First-principles data

PdPtZn in #63 / r2SCAN / real dielectric function ε_1(633 nm): -7.1 / imaginary part of the dielectric function at 633 nm: 17
CaMgAuGa in #36 / r2SCAN / real dielectric function ε_1(633 nm): 1.3 / imaginary part of the dielectric function at 633 nm: 16
YSc2AuC in P4/mmm / r2SCAN / real dielectric function ε_1(633 nm): 5.7 / imaginary part of the dielectric function at 633 nm: 14
YbCoGa5 in #123 / r2SCAN / real dielectric function ε_1(633 nm): 8.0 / imaginary part of the dielectric function at 633 nm: 25
PtAlSn in #216 / r2SCAN / real dielectric function ε_1(633 nm): -2.9 / imaginary part of the dielectric function at 633 nm: 4.6
Sc3Co2Cu in P4/mmm / r2SCAN / real dielectric function ε_1(633 nm): 3.8 / imaginary part of the dielectric function at 633 nm: 14
Y6Ni2Ga in #71 / r2SCAN / real dielectric function ε_1(633 nm): -4.5 / imaginary part of the dielectric function at 633 nm: 19
Fe4Al3 in #139 / r2SCAN / real dielectric function ε_1(633 nm): -4.3 / imaginary part of the dielectric function at 633 nm: 18
Mg15Hf in P-6m2 / r2SCAN / real dielectric function ε_1(633 nm): -25 / imaginary part of the dielectric function at 633 nm: 17
CaYRh2Zn in #44 / r2SCAN / real dielectric function ε_1(633 nm): -0.05 / imaginary part of the dielectric function at 633 nm: 16
SnNb4Se8 in #12 / r²SCAN+rVV10 / real dielectric function ε_1(633 nm): 16 / imaginary part of the dielectric function at 633 nm: 6.4
ZrTi2N4 in #63 / r2SCAN / real dielectric function ε_1(633 nm): 13 / imaginary part of the dielectric function at 633 nm: 4.0
Cr2C in #164 / r2SCAN / real dielectric function ε_1(633 nm): 5.5 / imaginary part of the dielectric function at 633 nm: 32
Hf6PdBi2 in #189 / r2SCAN / real dielectric function ε_1(633 nm): -0.82 / imaginary part of the dielectric function at 633 nm: 21
ScMgGa2 in #63 / r2SCAN / real dielectric function ε_1(633 nm): 0.43 / imaginary part of the dielectric function at 633 nm: 22
LaYGaAl in #38 / r2SCAN / real dielectric function ε_1(633 nm): 2.4 / imaginary part of the dielectric function at 633 nm: 16
Sc2PdIn8 in #123 / r2SCAN / real dielectric function ε_1(633 nm): -11 / imaginary part of the dielectric function at 633 nm: 30
Mg5Zn6Al in #71 / r2SCAN / real dielectric function ε_1(633 nm): -30 / imaginary part of the dielectric function at 633 nm: 18
LaAu2InGe in #129 / r2SCAN / real dielectric function ε_1(633 nm): 3.1 / imaginary part of the dielectric function at 633 nm: 18
Y2FeGaC in #123 / r2SCAN / real dielectric function ε_1(633 nm): 4.4 / imaginary part of the dielectric function at 633 nm: 19
Rh3PdGe4 in #6 / r2SCAN / real dielectric function ε_1(633 nm): 12 / imaginary part of the dielectric function at 633 nm: 21
Sc3Ni2Al in #227 / r2SCAN / real dielectric function ε_1(633 nm): -4.9 / imaginary part of the dielectric function at 633 nm: 21
Mg3Zr2Pt2 in R-3m / r2SCAN / real dielectric function ε_1(633 nm): 4.7 / imaginary part of the dielectric function at 633 nm: 17
In2Ga5Al in #2 / r2SCAN / real dielectric function ε_1(633 nm): -37 / imaginary part of the dielectric function at 633 nm: 36
MgPdAgAu in F-43m / r2SCAN / real dielectric function ε_1(633 nm): -8.3 / imaginary part of the dielectric function at 633 nm: 6.7
Ru3P2 in #164 / r2SCAN / real dielectric function ε_1(633 nm): 10 / imaginary part of the dielectric function at 633 nm: 15
Hf2ZrAuN in P4/mmm / r2SCAN / real dielectric function ε_1(633 nm): 11 / imaginary part of the dielectric function at 633 nm: 21
Cs2SrNpO6 in #225 / r2SCAN / real dielectric function ε_1(633 nm): 4.5 / imaginary part of the dielectric function at 633 nm: 0.54
La3Rh8Sn in #160 / r2SCAN / real dielectric function ε_1(633 nm): -10 / imaginary part of the dielectric function at 633 nm: 24
AgTi2S4 in Fd-3m / r2SCAN / real dielectric function ε_1(633 nm): 9.2 / imaginary part of the dielectric function at 633 nm: 7.1
Fe2CoSi in #71 / r2SCAN / real dielectric function ε_1(633 nm): 0.32 / imaginary part of the dielectric function at 633 nm: 17
Sr2Au3Sn in #44 / r2SCAN / real dielectric function ε_1(633 nm): -4.3 / imaginary part of the dielectric function at 633 nm: 9.6